compound, space group, case, theory, remark, result
RhMo3Ti4, "Pmmm, orthorhombic", -, PBEsol, -, lowest optical phonon at the zone centre (negative if imaginary) 99.25 cm⁻¹; electron-phonon coupling constant λ 0.837; electrons' mean free path at 300 K 3.047 nm
MnPuCl6, C2/m, -, r2SCAN+U+rVV10, -, net magnetic moment 0.00 μB per atom
ZnMgSeS, "R3m, rhombohedral", "Sm_Zn center, under the most favorable growth conditions for the defect", r2SCAN with HSE06 band edges, further charges may be stable, formation energy with Fermi level at valence band top (charge +1) -0.23 eV; formation energy with Fermi level at valence band top (charge -1) 5.64 eV; formation energy with Fermi level at valence band top (charge -2) 9.66 eV
Ir3Mg3Y2La, "Amm2, orthorhombic", -, r2SCAN, -, shear modulus 38.6 GPa; Young's modulus 102 GPa; Poisson ratio 0.32; density 8.45 g/cm³; hydrostatic bulk modulus 92.9 GPa; universal anisotropy index 0.32
AuNi2Y6, "Immm, orthorhombic", -, r2SCAN, -, nearest neighbours (Ni–Ni) 2.29 Å; nearest neighbours (Y–Ni) 2.74 Å; nearest neighbours (Y–Au) 2.99 Å
CsYCdSe3, Cmcm, "Cd vacancy, in the growth that favours it most", r2SCAN+rVV10 with HSE06 band edges, further charges may be stable, formation energy with Fermi level at valence band top (charge +4) 1.88 eV; formation energy with Fermi level at valence band top (charge +3) 1.24 eV; formation energy with Fermi level at valence band top (charge +2) 0.98 eV; formation energy with Fermi level at valence band top (charge 0) 1.53 eV; formation energy with Fermi level at valence band top (charge -1) 2.13 eV; formation energy with Fermi level at valence band top (charge -2) 3.32 eV
Sn2WS5Te, "P3m1, trigonal", -, r2SCAN+D3(BJ)+SOC, -, density of states within about 0.2 eV of the Fermi level 0.182 states/eV per atom
Ni4CoNb, "F-43m, cubic", -, r2SCAN, -, unscreened plasma energy of free electrons 2.36 eV; lowest plasmon 9.62 eV; plasmonic quality −ε1/ε2 at 633 nm 0.29; sunlight absorbed by an opaque piece 34 %; daylight through a 10 nm film 18 %; mean interband ε2 from 800 to 2500 nm 75
tantalum monohydride, "Cccm, orthorhombic", -, r2SCAN, -, elastic constant (C11) 272 GPa; elastic constant (C12) 157 GPa; elastic constant (C13) 152 GPa; elastic constant (C22) 326 GPa; elastic constant (C23) 208 GPa; elastic constant (C33) 333 GPa
Hg3ZnCu2B2Se8, "C2, monoclinic", -, r2SCAN, -, energy of mixing from CuHg2BSe4 and CuZn2BSe4 in the I-4 structure -1.267 meV/atom
C4H5AgN2, "P21/c, monoclinic", "V_H center, 4e site (0.16, 0.48, 0.11), in equilibrium with the decomposition products of the host", r2SCAN+rVV10 with HSE06 band edges, -, formation energy with Fermi level at valence band top (charge +1) 0.66 eV; formation energy with Fermi level at valence band top (charge 0) 1.18 eV; formation energy with Fermi level at valence band top (charge -1) 4.45 eV
V2BiYO8, "I-4m2, tetragonal", "v_V^{×} center, 2b site (0, 0, 0.5), under V-rich conditions", r2SCAN, -, unrelaxed formation energy 16.76 eV; change of net moment 1 μB
Cu2La2Ca, "P4/mbm, tetragonal", -, r2SCAN, -, resistivity times mean free path along worst axis 20.4 ×10⁻¹⁶ Ω m²
ordered PtTe0.5Se1.5, "C2/m, monoclinic", -, r2SCAN + SOC, "The undoped crystal's own electrons and holes change the coefficient by 10 μV/K or more up to 10²⁰ per cm³ at 300 K, up to 10²⁰ at 600 K and up to 10²¹ at 900 K, and the second set's often at heavier doping and lower temperature too. Those values, of which some even have their sign reversed, hang on the gap, and on giving electrons and holes the same relaxation time. r2SCAN usually makes a gap too narrow. HSE06 gives these bands a gap of 0.30 eV", undoped carriers of each sign (300 K) 9.8e+18 per cm³; undoped carriers of each sign (600 K) 5.5e+19 per cm³; undoped carriers of each sign (900 K) 1.3e+20 per cm³
Ca3Pd3Cu, Cmcm, -, r2SCAN, "metallic, and in good metals electrons carry most of the heat", bulk over shear modulus 2.64; longitudinal sound speed 4.19 km/s; transverse sound speed 2.11 km/s; mean sound speed 2.36 km/s; Debye temperature 253 K; minimum lattice thermal conductivity 0.60 W/(m K)
cubic double perovskite BiNaRb2F6, -, hole-type charge carriers, r2SCAN + SOC, "The holes are so heavy that they may hop rather than move in bands, which the calculation assumes", highest power factor over relaxation time (300 K) 19 ×10¹⁰ W/(m K² s); highest power factor over relaxation time (600 K) 21 ×10¹⁰ W/(m K² s); highest power factor over relaxation time (900 K) 21 ×10¹⁰ W/(m K² s)